DFT results

## HgSnAs₂ in I-42d
G0W0@HSE06 with spin-orbit coupling results
inversion energy by G0W0 (negative if inverted): -0.63 eV
margin of the class by G0W0: 0.10 eV
lasting inversion energy by G0W0: -0.10 eV

## orthorhombic Ag₂GeO₃(011) deposited on tetragonal ZnF₂(100)
r2SCAN+rVV10 with HSE06 band edges results
valence offset (film less substrate): 2.57 eV
conduction offset (film less substrate): -2.34 eV

## Fe3Pt4Ag in P4/mmm
r²SCAN results
permittivity at 633 nm (ε1): -1.3
permittivity at 633 nm (ε2): 26

## Cu₂CaGeS₂Se₂ in C2
r²SCAN results
calculated smallest direct gap: 1.400 eV

## Cd₅SeS₄ in R3m, native Se interstitial
r2SCAN+rVV10 with HSE06 band edges results
zero phonon line (electron capture at charge +1): 1.37 eV
relaxation energy (electron capture at charge +1): 0.37 eV
mean phonon energy (electron capture at charge +1): 24 meV
lower bound on the Huang Rhys factor (electron capture at charge +1): 15.1
classical barrier to nonradiative capture (electron capture at charge +1): 0.69 eV
emission peak if radiative (electron capture at charge +1): 1.00 eV

## BiMgTeO6 in P-31c
r²SCAN results
formation energy: -1.52 eV/atom

## Tl₂IrBr₂F₄ in C2/m
r2SCAN+rVV10 results
magnetic moment: 0.11 μB/atom

## SrGa₂GeO₆ in C2/c
r²SCAN results
hole mass (at 9° from a): 2.1 m_e
hole mass (along b): 5.7 m_e
hole mass (at 9° from the normal to the ab plane): 6.2 m_e

## Ti₂GaN MAX phase
r²SCAN results
plasma energy in r2SCAN: 3.77 eV
resistivity at 300 K of a square wire 8 nm wide in r2SCAN: 34.5 μΩ cm
phonon-limited resistivity at 77 K by Ziman's formula in r2SCAN: 2.10 μΩ cm
Drude lifetime of the electrons at 300 K in r2SCAN: 15.7 fs
rise of the phonon-limited resistivity with temperature at 300 K in r2SCAN: 0.422 % per K
ratio of the highest to the lowest resistivity by direction: 1.15

## KHgIn₃ in I4mm
r²SCAN results
reflectance (450 nm): 54 %
reflectance (550 nm): 64 %
reflectance (633 nm): 61 %
reflectance (650 nm): 59 %

## Cs₂ZnF₄ in I4/mmm
HSE06 results
calculated band gap: 6.94 eV

## V5CrMn4 in P4/mmm
r²SCAN results
field gradient Vzz (Cr): 2.28 ×10²¹ V/m²
field gradient's asymmetry (Cr): 0.00
quadrupole coupling size (Cr): 8.25 MHz
highest NQR line (Cr): 4.13 MHz

## Sr₂MgSb₂ in Cmc2₁
HSE06 results
lattice constant a: 4.769 Å
lattice constant b: 17.85 Å
lattice constant c: 8.035 Å
density: 4.302 g/cm³
mean distance to the nearest neighbour: 3.050 Å
shortest distance between two atoms: 2.837 Å

## Hf₃Rh₂CuZn₃ in P-62m
r²SCAN results
electrons per atom (filled shells, Hf 5d): 3.2
band centre from the Fermi level (filled shells, Hf 5d): -2.55 eV
electrons per atom (filled shells, Rh 4d): 8.4
band centre from the Fermi level (filled shells, Rh 4d): -3.19 eV
electrons per atom (filled shells, Cu 3d): 9.7
band centre from the Fermi level (filled shells, Cu 3d): -3.36 eV

## Gd2(CN2)NCl in Cmmm
r²SCAN results
Curie Weiss temperature: -22 K

## CuAsTe in Pnma
r²SCAN results
mean interband ε2 from 800 to 2500 nm: 13

## InAl3N3Sb in Pm, on the lattice of InAl3N3As
SevenNet-0 (machine-learned potential) results
lowest optical phonon at the zone centre (negative if imaginary): 33.13 cm⁻¹

## TlCu₃In₆SiTe₁₃ in P1
r2SCAN+rVV10 results
density: 5.85 g/cm³
cohesive energy: 3.15 eV/atom

## AgCrSnSe2S2 in Imm2
r²SCAN results
mean phonon frequency: 178 cm-1
Debye temperature of the mean phonon frequency: 341 K
widest phonon gap: 8 cm-1
zero point energy: 33.0 meV/atom
isochoric specific heat at 298 K: 0.324 J/(g K)

## Cd₄TeS₃ in R3m
HSE06 results
remark: or more
hole mass in HSE06, in the heaviest direction: 50 mₑ

## Ni₉Cu₂Zn in P4/mmm
r²SCAN results
absorption of a small sphere in water (400 to 700 nm): 19 μm²/μm³
absorption of a small sphere in water (700 to 1350 nm): 3.6 μm²/μm³

## Ti₂Ge in P-62m
r2SCAN+rVV10 results
bulk modulus: 144 GPa

## CuCdGaS3 in Cm
r²SCAN results
elastic constant (C46): -7.7 GPa

## La4Ga6O15 in Ima2, (110) surface, ending in half a plane of Ga over O
r²SCAN results
mean surface energy: 1.29 J/m²
filled surface states above valence top: 0.43 eV
empty surface states below conduction bottom: 0.65 eV
mean tensile surface stress averaged over directions: -0.2 N/m